Simulation summary

DFT-HSE06 run on orthorhombic RbCdCl3 (rubidium cadmium chloride) (#62), chlorine self-interstitial (Cl_i) finished: transition level ε(+/0) measured from the VBM = 2.01 eV, transition level ε(+/0) measured down from the CBM = 3.11 eV, transition level ε(0/−) measured from the VBM = 2.05 eV, transition level ε(0/−) measured down from the CBM = 3.07 eV
DFT-HSE06 run on Ba2GeO4 (P21/c), O vacancy, site 4e at 0.15 0.18 0.14 finished: transition level ε(2+/0) measured from the VBM = 2.80 eV, transition level ε(2+/0) measured down from the CBM = 3.02 eV
DFT-HSE06 run on cubic indium germanate, oxygen self-interstitial (O_i) finished: transition level ε(2+/0) measured from the VBM = 1.03 eV, transition level ε(2+/0) measured down from the CBM = 2.06 eV
DFT-r2SCAN run on 2H-molybdenum disulfide (#194), hydrogen–chlorine complex (H_i–Cl_S) finished: transition level ε(2+/0) measured from the VBM = 0.34 eV, transition level ε(0/−) measured from the VBM = 0.89 eV
DFT-r2SCAN run on beta-silicon carbide, hydrogen–vacancy complex (H_i–Va_Si) (remark: v_Si–H_i can rearrange into a lower defect) finished: transition level ε(0/−) measured from the VBM = 1.12 eV
DD-RSH-CAM run on triclinic BiZn2VO6 (#2), tin atom occupying a bismuth lattice site (Sn_Bi) (remark: further charges may be stable) finished: transition level ε(+/−) measured from the VBM = 3.12 eV, transition level ε(+/−) measured down from the CBM = 2.06 eV
DD-RSH-CAM run on coesite (silica), silicon self-interstitial (Si_i) finished: transition level ε(4+/3+) measured from the VBM = 3.56 eV, transition level ε(4+/3+) measured down from the CBM = 6.95 eV, transition level ε(3+/2+) measured from the VBM = 3.69 eV, transition level ε(3+/2+) measured down from the CBM = 6.82 eV, transition level ε(2+/+) measured from the VBM = 5.28 eV, transition level ε(2+/+) measured down from the CBM = 5.23 eV
r²SCAN with HSE06 band edges run on monoclinic Bi10Mo3O24 (#5), bismuth self-interstitial (Bi_i) (remark: further charges may be stable) finished: transition level ε(5+/3+) measured from the VBM = 0.52 eV, transition level ε(5+/3+) measured down from the CBM = 3.30 eV, transition level ε(3+/+) measured from the VBM = 2.36 eV, transition level ε(3+/+) measured down from the CBM = 1.46 eV, transition level ε(+/−) measured from the VBM = 2.71 eV, transition level ε(+/−) measured down from the CBM = 1.10 eV
r²SCAN with HSE06 band edges run on rhombohedral Ba2SrWO6 (#148), vacant oxygen site (VO) (remark: further charges may be stable) finished: transition level ε(2+/+) measured from the VBM = 3.52 eV, transition level ε(2+/+) measured down from the CBM = 0.92 eV
r²SCAN+rVV10 with HSE06 band edges run on rhombohedral La2GeI2 (#166), arsenic atom occupying a germanium lattice site (AsGe) (remark: Its formation energy is below zero at every Fermi level, so either the crystal takes up this defect in bulk, or a competing phase that would limit it isn't listed) finished: transition level ε(+/0) measured from the VBM = 0.69 eV, transition level ε(+/0) measured down from the CBM = 0.02 eV
DFT-HSE06 run on wurtzite GaN (P63mc), Ca on Ga's site next to interstitial Ga finished: transition level ε(2+/0) measured from the VBM = 3.04 eV, transition level ε(2+/0) measured down from the CBM = 0.16 eV
r²SCAN with HSE06 band edges run on cristobalite-type BAsO4 (I-4), Mo on As's site finished: transition level ε(+/0) measured from the VBM = 3.90 eV, transition level ε(+/0) measured down from the CBM = 2.96 eV, transition level ε(0/−) measured from the VBM = 4.65 eV, transition level ε(0/−) measured down from the CBM = 2.21 eV, transition level ε(−/2−) measured from the VBM = 5.66 eV, transition level ε(−/2−) measured down from the CBM = 1.20 eV